Simulation summary

orthorhombic GdNiO3 | r2SCAN+DMFT at 600 K, paramagnetic | largest single-axis instantaneous local moment from dynamical mean-field theory 1.36 Bohr magnetons | largest PM-state long-lived site magnetic moment along one axis calculated with DMFT 0.60 Bohr magnetons | energy gap from paramagnetic DMFT 0.0 eV